Calculated properties

1. MoTe<sub>3</sub>S<sub>8</sub> (space group R-3m): vdW-DF-cx (remark: doubtful: it includes the strain energy of another functional's geometry) alloy formation enthalpy from the R-3m parent compounds TeS<sub>2</sub> and MoS<sub>2</sub> 51.60 meV per atom